Simulation summary

According to r²SCAN, tetragonal V5W4Rh in P4/mmm, #123 has a plasma energy ħω_p of 4.51 eV, a v_F,rms of 4.11 ×10⁵ m/s, a figure of merit ρ_0λ of 11.6 ×10⁻¹⁶ Ω m², a minimum plasma frequency of 3.71 eV, a maximum plasma frequency of 4.86 eV and a best-axis ρλ of 10.1 ×10⁻¹⁶ Ω m².

According to r2SCAN+rVV10, monoclinic Co2RuTa4Se12 in C2/m, #12 has a plasma energy ħω_p of 1.88 eV, a v_F,rms of 3.52 ×10⁵ m/s, a figure of merit ρ_0λ of 55.0 ×10⁻¹⁶ Ω m², a minimum plasma frequency of 0.33 eV, a maximum plasma frequency of 3.19 eV and a best-axis ρλ of 19.6 ×10⁻¹⁶ Ω m².

At the r²SCAN level, tetragonal BaSr2Mg2 in P4/mbm, #127 shows a plasma energy ħω_p of 3.01 eV, a v_F,rms of 4.23 ×10⁵ m/s, a figure of merit ρ_0λ of 24.5 ×10⁻¹⁶ Ω m², a minimum plasma frequency of 2.76 eV, a maximum plasma frequency of 3.44 eV and a best-axis ρλ of 20.6 ×10⁻¹⁶ Ω m².

According to r²SCAN, cubic Hf2MoNi in Fm-3m, #225 has a plasma energy ħω_p of 3.62 eV, a v_F,rms of 4.27 ×10⁵ m/s and a figure of merit ρ_0λ of 16.9 ×10⁻¹⁶ Ω m².

At the r²SCAN level, rhombohedral ordered Ta0.75Nb0.25Fe2 in R3m, #160 shows a plasma energy ħω_p of 3.75 eV, a v_F,rms of 2.70 ×10⁵ m/s, a figure of merit ρ_0λ of 10.6 ×10⁻¹⁶ Ω m², a minimum plasma frequency of 3.63 eV, a maximum plasma frequency of 3.80 eV and a best-axis ρλ of 10.2 ×10⁻¹⁶ Ω m².

According to r2SCAN+U, silver hollandite (AgMn4O8) has a plasma energy ħω_p of 1.56 eV, a v_F,rms of 1.64 ×10⁵ m/s, a figure of merit ρ_0λ of 35.9 ×10⁻¹⁶ Ω m², a minimum plasma frequency of 1.55 eV, a maximum plasma frequency of 1.56 eV and a best-axis ρλ of 35.0 ×10⁻¹⁶ Ω m².

At the r²SCAN level, Mn2FeB2 in P4/mbm shows a plasma energy ħω_p of 3.53 eV, a v_F,rms of 2.80 ×10⁵ m/s, a figure of merit ρ_0λ of 12.4 ×10⁻¹⁶ Ω m², a minimum plasma frequency of 3.44 eV, a maximum plasma frequency of 3.70 eV and a best-axis ρλ of 11.6 ×10⁻¹⁶ Ω m².

According to r²SCAN, Co3NiAs4 in Pm has a plasma energy ħω_p of 4.08 eV, a v_F,rms of 4.97 ×10⁵ m/s, a figure of merit ρ_0λ of 16.1 ×10⁻¹⁶ Ω m², a minimum plasma frequency of 3.36 eV, a maximum plasma frequency of 4.80 eV and a best-axis ρλ of 11.3 ×10⁻¹⁶ Ω m².

At the r²SCAN level, tetragonal La2Pt4Sn3Sb in P-4m2, #115 shows a plasma energy ħω_p of 4.27 eV, a v_F,rms of 5.63 ×10⁵ m/s, a figure of merit ρ_0λ of 16.0 ×10⁻¹⁶ Ω m², a minimum plasma frequency of 3.02 eV, a maximum plasma frequency of 4.77 eV and a best-axis ρλ of 13.2 ×10⁻¹⁶ Ω m².

At the r2SCAN+rVV10 level, SrIn2NpCl8 in P2/m shows a plasma energy ħω_p of 1.19 eV, a v_F,rms of 2.17 ×10⁵ m/s, a figure of merit ρ_0λ of 78.3 ×10⁻¹⁶ Ω m², a minimum plasma frequency of 0.81 eV, a maximum plasma frequency of 1.56 eV and a best-axis ρλ of 49.8 ×10⁻¹⁶ Ω m².

According to r²SCAN, monoclinic YMnZn11 in C2/m, #12 has a plasma energy ħω_p of 3.57 eV, a v_F,rms of 5.83 ×10⁵ m/s, a figure of merit ρ_0λ of 24.7 ×10⁻¹⁶ Ω m², a minimum plasma frequency of 3.11 eV, a maximum plasma frequency of 4.17 eV and a best-axis ρλ of 19.8 ×10⁻¹⁶ Ω m².

According to r²SCAN, tetragonal CePdSb2 in P4/nmm, #129 has a plasma energy ħω_p of 2.79 eV, a v_F,rms of 3.20 ×10⁵ m/s, a figure of merit ρ_0λ of 23.9 ×10⁻¹⁶ Ω m², a minimum plasma frequency of 1.58 eV, a maximum plasma frequency of 3.23 eV and a best-axis ρλ of 18.4 ×10⁻¹⁶ Ω m².

According to r²SCAN, orthorhombic La6AgIn5 in Cmmm, #65 has a plasma energy ħω_p of 2.21 eV, a v_F,rms of 2.81 ×10⁵ m/s, a figure of merit ρ_0λ of 34.9 ×10⁻¹⁶ Ω m², a minimum plasma frequency of 2.16 eV, a maximum plasma frequency of 2.29 eV and a best-axis ρλ of 29.6 ×10⁻¹⁶ Ω m².

According to r²SCAN, tetragonal HfIr2Si2 in I4/mmm, #139 has a plasma energy ħω_p of 5.22 eV, a v_F,rms of 7.35 ×10⁵ m/s, a figure of merit ρ_0λ of 13.7 ×10⁻¹⁶ Ω m², a minimum plasma frequency of 4.60 eV, a maximum plasma frequency of 6.28 eV and a best-axis ρλ of 9.82 ×10⁻¹⁶ Ω m².

At the r²SCAN level, orthorhombic YNiIn4 in Cmcm, #63 shows a plasma energy ħω_p of 4.24 eV, a v_F,rms of 6.77 ×10⁵ m/s, a figure of merit ρ_0λ of 20.2 ×10⁻¹⁶ Ω m², a minimum plasma frequency of 3.21 eV, a maximum plasma frequency of 5.03 eV and a best-axis ρλ of 14.9 ×10⁻¹⁶ Ω m².

According to r²SCAN, monoclinic Y4Ni2AlGe4 in C2/m, #12 has a plasma energy ħω_p of 2.60 eV, a v_F,rms of 3.96 ×10⁵ m/s, a figure of merit ρ_0λ of 30.4 ×10⁻¹⁶ Ω m², a minimum plasma frequency of 2.23 eV, a maximum plasma frequency of 2.86 eV and a best-axis ρλ of 25.5 ×10⁻¹⁶ Ω m².

At the r2SCAN+rVV10 level, rhombohedral MgHf4Te8 in R-3m, #166 shows a plasma energy ħω_p of 2.81 eV, a v_F,rms of 4.86 ×10⁵ m/s, a figure of merit ρ_0λ of 31.2 ×10⁻¹⁶ Ω m², a minimum plasma frequency of 1.61 eV, a maximum plasma frequency of 3.25 eV and a best-axis ρλ of 23.5 ×10⁻¹⁶ Ω m².

At the r²SCAN level, monoclinic Ca8RhAg2 in C2/m, #12 shows a plasma energy ħω_p of 3.13 eV, a v_F,rms of 4.04 ×10⁵ m/s, a figure of merit ρ_0λ of 21.9 ×10⁻¹⁶ Ω m², a minimum plasma frequency of 2.89 eV, a maximum plasma frequency of 3.54 eV and a best-axis ρλ of 18.0 ×10⁻¹⁶ Ω m².

At the r²SCAN level, orthorhombic La2Fe5Si4 in Fmmm, #69 shows a plasma energy ħω_p of 1.74 eV, a v_F,rms of 2.58 ×10⁵ m/s, a figure of merit ρ_0λ of 45.8 ×10⁻¹⁶ Ω m², a minimum plasma frequency of 1.58 eV, a maximum plasma frequency of 2.01 eV and a best-axis ρλ of 33.5 ×10⁻¹⁶ Ω m².

At the r²SCAN level, monoclinic Zr3Cu2Ga4 in C2/m, #12 shows a plasma energy ħω_p of 3.15 eV, a v_F,rms of 4.08 ×10⁵ m/s, a figure of merit ρ_0λ of 21.4 ×10⁻¹⁶ Ω m², a minimum plasma frequency of 2.77 eV, a maximum plasma frequency of 3.46 eV and a best-axis ρλ of 18.2 ×10⁻¹⁶ Ω m².

At the r²SCAN level, Pd2AuZn5 in I4/mmm shows a plasma energy ħω_p of 6.92 eV, a v_F,rms of 9.63 ×10⁵ m/s, a figure of merit ρ_0λ of 10.8 ×10⁻¹⁶ Ω m², a minimum plasma frequency of 6.44 eV, a maximum plasma frequency of 7.14 eV and a best-axis ρλ of 9.96 ×10⁻¹⁶ Ω m².

At the r²SCAN level, orthorhombic CaAgO2 in Pmma, #51 shows a plasma energy ħω_p of 3.66 eV, a v_F,rms of 5.58 ×10⁵ m/s, a figure of merit ρ_0λ of 21.0 ×10⁻¹⁶ Ω m², a minimum plasma frequency of 1.29 eV, a maximum plasma frequency of 5.98 eV and a best-axis ρλ of 8.14 ×10⁻¹⁶ Ω m².

At the r2SCAN+rVV10 level, BaPtAgSb2 in P4/nmm shows a plasma energy ħω_p of 3.84 eV, a v_F,rms of 6.95 ×10⁵ m/s, a figure of merit ρ_0λ of 24.4 ×10⁻¹⁶ Ω m², a minimum plasma frequency of 2.67 eV, a maximum plasma frequency of 4.31 eV and a best-axis ρλ of 19.9 ×10⁻¹⁶ Ω m².

According to r²SCAN, monoclinic Sc4Zr2Sn3N3 in C2/c, #15 has a plasma energy ħω_p of 3.84 eV, a v_F,rms of 5.37 ×10⁵ m/s, a figure of merit ρ_0λ of 19.7 ×10⁻¹⁶ Ω m², a minimum plasma frequency of 2.32 eV, a maximum plasma frequency of 4.43 eV and a best-axis ρλ of 15.9 ×10⁻¹⁶ Ω m².